First-principles data

crystal	symmetry	theory	unit cell volume (40 atoms) [Å³]
AuSn₄Sb₅	#69	r2SCAN meta-GGA	1108